First-principles data

When tetragonal KAlSe₂ (I-42d, no. 122) is calculated with r2SCAN+rVV10, the total magnetic moment per formula unit is 0.00 μB.

When Ca7W4O19 (C2/m) is calculated with DFT (r2SCAN), the magnetic moment is 0.00 μB/formula unit.

When orthorhombic Hf₂W₃NiSi₃ (Amm2, no. 38) is calculated with DFT (r2SCAN), the magnetic moment per formula unit is 0.00 μB.

We ran DFT (r2SCAN) on SrTa3O4 (Cmmm) and found that its total magnetic moment per formula unit is 0.00 Bohr magnetons.

When NbMnAs (P-62m) is calculated with DFT (r2SCAN) (remark: not the ground state), the net magnetic moment is 3.48 μB per formula unit.

When LiSc2Br6 (C2/c) is calculated with r2SCAN+rVV10, the total spin moment is 0.00 μB per formula unit.

We ran hybrid DFT (HSE06) on monoclinic SrGaTaO₅ (C2/c, no. 15) and found that its net moment is 0.00 μB/formula unit.

We ran r2SCAN+rVV10 on rhombohedral As₄Te₃ (R-3m, no. 166) and found that its magnetic moment is 0.00 μB/formula unit.

When CaCdGe (P-62m) is calculated with rev-vdW-DF2, the total spin moment per formula unit is 0.00 μB.

We ran r2SCAN+rVV10 on orthorhombic Ge₂Si₃Se₅ (Pnma, no. 62) and found that its magnetic moment is 0.00 μB per formula unit.

We ran DFT (r2SCAN) on hexagonal Nb₂Fe₃Ru (P6₃/mmc, no. 194) and found that its total magnetic moment per formula unit is 0.00 Bohr magnetons.

When orthorhombic Sc₂VH₆ (Immm, no. 71) is calculated with DFT (r2SCAN), the total magnetic moment is 0.00 μB per formula unit.

When tetragonal Sc₅Co₂Bi (P4/mmm, no. 123) is calculated with r2SCAN+rVV10, the M_tot is 3.30 μB per formula unit.

We ran r2SCAN+SOC on hexagonal americium(III) chloride (AmCl₃) (P6₃/m, no. 176) and found that its total magnetic moment per formula unit is 5.82 μB.

We ran HSEsol on tetragonal double perovskite Sr₂GaSbO₆ and found that its net moment is 0.00 μB/formula unit.

We ran DFT-PBE on MnRhNiPb (F-43m) (remark: another spin order may be lower) and found that its magnetic moment per formula unit is 4.35 μB.

We ran DFT (r2SCAN) on hexagonal U₃Os₂NiAl₃ (P-62m, no. 189) (remark: another spin order may be lower) and found that its total spin moment is 5.83 μB per formula unit.

We ran DFT (r2SCAN) on CaEu3MgTe5 (R3m) (remark: the magnetic order is undecided) and found that its total magnetic moment per formula unit is 21.0 Bohr magnetons.

When LiAu2Bi (Cmcm) is calculated with DFT (r2SCAN), the net magnetic moment is 0.00 μB/formula unit.

When rhombohedral EuPtAl₂ (R-3m, no. 166) is calculated with HSE12s (remark: another spin order may be lower), the total magnetic moment is 7.70 μB per formula unit.

We ran DFT (r2SCAN) on Co2(BO3)(CO3) (P-1) and found that its net magnetic moment is 0.00 μB/formula unit.

We ran r2SCAN+rVV10 on TeS7 (P21/c) and found that its magnetic moment per formula unit is 0.00 μB.

When Pt3ZnAl5 (I-4m2) is calculated with r2SCAN+rVV10, the magnetic moment is 0.00 μB/formula unit.

When Sc16AlGe15O56 (R-3m) is calculated with DFT (r2SCAN), the total magnetic moment per formula unit is 0.00 Bohr magnetons.